When TlBa₂Ca₂Cu₃O₉ (Tl-1223) is calculated with DFT (r2SCAN), the unit cell volume is 230.2 Å³ and the number of atoms in the cell is 17. When RbGdSe₂ (R3̄m, #166) is calculated with DFT (PBEsol), the unit cell volume (hexagonal axes, 12 atoms) is 362.5 Å³. We ran SevenNet-l3i5 (machine-learned potential) on β-GaAlO3 (C2/m) and found that its unit cell volume is 203.6 Å³ and its number of formula units Z is 4. We ran PET-OMat-S (machine-learned potential) on Pd₄AgGaP (P4/mmm, #123) and found that its unit cell volume is 108.7 Å³ and its number of atoms in the cell is 7. When Pb7SnS8 (P4/mmm) is calculated with PET-OMat-S (machine-learned potential), the unit cell volume is 428.7 Å³ and the number of atoms in the cell is 16. We ran DFT-LDA on ZrTi2N (Cmmm) and found that its unit cell volume is 114.9 Å³, its number of formula units Z is 2 and its volume per atom is 14.36 Å³. When Sr₂₄Ca₇MnO₃₂ (R3m, #160) is calculated with DFT (r2SCAN), the unit cell volume (hexagonal axes) is 3155 Å³, the number of formula units Z is 3 and the volume per atom is 16.43 Å³. We ran DFT (r2SCAN) on Ru₆Ge₂Si (P6̄2m, #189) and found that its conventional cell volume is 121.5 Å³ and its number of formula units Z is 1.